Crystal, Symmetry, System, Method, Result
Cu4Si, "I-42m, tetragonal", -, DFT (r2SCAN), ρ0λ along c 21.39 10⁻¹⁶ Ω m²
Ti3WIn2, P4/mmm, -, DFT (PBEsol), ρ0λ along c 27.34 10⁻¹⁶ Ω m²; Voigt-Reuss-Hill Poisson ratio ν_VRH 0.300; longitudinal sound velocity vl (polycrystalline) 4.883 km/s; transverse sound velocity vt of the polycrystalline aggregate 2.611 km/s; Debye temperature derived from elastic moduli 334.2 K
BCaPPt2, "I4mm, tetragonal", same cell size and shape as CaCo2BP, DFT (r2SCAN), ρ0λ along c 8.683 10⁻¹⁶ Ω m²
Au2CuTa, "P4mm, tetragonal", -, DFT (r2SCAN), ρ0λ along c 15.26 10⁻¹⁶ Ω m²